1. Ti4C3As in P63/mmc, dilute Cu solute: r²SCAN enthalpy of solution of Cu 0.59 eV, Cu dissolution enthalpy under solute-saturated conditions 0.59 eV, relaxation volume of the Cu solute -0.7 Å^3, solution enthalpy difference (at saturation minus from the element) 0.00 eV